Crystal  Symmetry  System  Theory  Calculated E_gap [eV]  measured
KCaP  P4/nmm  -  DD-r2SCANH  3.19  -
B8Se12S3I6  P-6c2, No. 188  -  hybrid DFT (HSE06)  1.89  -
chalcopyrite cadmium germanium phosphide  I-42d, No. 122  -  evGW0  1.73  band gap 1.72 eV (chalcopyrite, 298 K, direct)
Sn2Ge2SSeTe2  Pm, No. 6  m/n superlattice, m = 4, n = 4  HSE06@PBE  0.63  -
TaNa2SbO6  R-3, No. 148  -  hybrid DFT (HSE06)  4.90  -
ScThN2  R-3m  -  DFT (r2SCAN)  0.00  -
BiSbTe2Se  R3m  -  hybrid DFT (HSE06)  0.58  -
antifluorite K2Se  Fm-3m  -  hybrid DFT (HSE06)  3.06  -
(11-20)-oriented CuPt-ordered Ga2PAs surface  -  8.0 Å slab  HSE06@PBE  1.81  bulk GaP0.5As0.5 (alloy, F-43m): band gap 2.05 eV
TiNb4VN6 (titanium niobium vanadium nitride)  Pmm2, No. 25  under an applied pressure of 8 GPa  DFT (LDA)  0.00  -
Cs2GeBr4  Cmcm  -  hybrid DFT (HSE06)  1.93  -
MoY2Te3O12  Pnma, No. 62  -  hybrid DFT (HSE06)  4.14  -
Cd2MgSe3  P3m1  -  DFT (LDA)  1.04  -
Tc-Os-Rh compound Tc2OsRh2  R3m, No. 160  -  DFT (r2SCAN)  0.00  -
GaAl2P3 (gallium aluminum phosphide)  P3m1, No. 156  (11-20) surface plane, 5.8 Å slab  DFT (PBEsol)  0.38  -
Th2LuSbO4  P4/mmm, No. 123  -  DFT (r2SCAN)  0.69  -